DFT results

r2SCAN run on In2Te [C2/m, #12] (remark: doubtful) finished: cell volume = 369.1 Å³, number of atoms in the cell = 12
r2SCAN run on Na3LiMo6Se8 [P-1, #2] finished: cell volume = 364.1 Å³, number of atoms in the cell = 18
PET-OMAD-S (machine-learned potential) run on SnSi2Ge3 [P3m1, #156] finished: cell volume = 141.0 Å³, number of atoms in the cell = 6
PBE+D3(BJ) run on BiSbSTe2 [R3m] finished: cell volume (hexagonal axes) = 883.6 Å³, number of atoms in the cell = 30
r2SCAN+U run on KVO2 [C2/m] finished: cell volume (Z = 2) = 98.96 Å³
BEEF-vdW run on Y4NbV3Si4 [I-42m, #121] (remark: doubtful) finished: cell volume = 464.9 Å³, number of formula units Z = 2
r2SCAN run on In4N3P [Cm] finished: cell volume (32 atoms) = 570.8 Å³, volume per atom = 17.84 Å³
r2SCAN+rVV10 run on Ba2As [I4/mmm, #139] finished: cell volume = 444.7 Å³, number of formula units Z = 4, volume per atom = 37.06 Å³
PET-OMat-S (machine-learned potential) run on YScCuAg [F-43m, #216] finished: cell volume = 332.0 Å³, number of formula units Z = 4
PET-OMat-S (machine-learned potential) run on Mg2SnSiN4 [I-4, #82] finished: cell volume (16 atoms) = 200.3 Å³
r2SCAN run on SrLaZnRuO6 [Pc, #7] finished: cell volume (20 atoms) = 247.6 Å³
r2SCAN run on CaAuGe [P-6m2] finished: cell volume = 64.57 Å³, number of atoms in the cell = 3, volume per atom = 21.52 Å³
SevenNet-0+D3(BJ) (machine-learned potential) run on InSe [P-1, #2] (remark: doubtful: it relaxed to a cell whose proportions differ from the given one's by over 8%) finished: cell volume = 102.0 Å³, number of formula units Z = 2
PET-MAD-S 1.6 (machine-learned potential) run on Pb6S3SeTe2 [C2/m] finished: cell volume = 717.7 Å³, number of atoms in the cell = 24
SCAN run on NaNO2 [Imm2, #44] finished: cell volume = 101.4 Å³, number of formula units Z = 2, volume per atom = 12.67 Å³
PET-MAD-S 1.6 (machine-learned potential) run on Y4BiTe3 [Cmmm, #65] finished: cell volume = 477.2 Å³, number of atoms in the cell = 16, volume per atom = 29.82 Å³